First-principles data

PBEsol+DMFT gives hexagonal niobium diboride (NbB2) an electronic heat capacity coefficient of 2.607 mJ/(mol K²). When it is measured, the Sommerfeld coefficient is 2.361 mJ/(mol K²).